DFT results

Formula; Space group; Theory; Remark; Result
ordered InSe0.5S0.5; No. 156; r²SCAN and r²SCAN+rVV10; signs depend on the cell's orientation; "electronic contribution to the Pockels coefficient r33 -12.9 pm/V; electronic contribution to the Pockels coefficient r51 1.99 pm/V; electronic contribution to the Pockels coefficient r22 2.62 pm/V; electronic contribution to the Pockels coefficient r13 1.62 pm/V"
GeO8Ti3; No. 21; r2SCAN; signs depend on the cell's orientation; "electronic contribution to the Pockels coefficient r63 -0.92 pm/V; electronic contribution to the Pockels coefficient r41 -0.93 pm/V; electronic contribution to the Pockels coefficient r52 -0.91 pm/V"
RhSi2O(PO4)3; P321; r2SCAN; signs depend on the cell's orientation; "electronic contribution to the Pockels coefficient r11 0.04 pm/V; electronic contribution to the Pockels coefficient r41 0.00 pm/V"
ordered W0.25Mo0.75S2; No. 187; r²SCAN and r²SCAN+rVV10; signs depend on the cell's orientation; electronic contribution to the Pockels coefficient r22 0.10 pm/V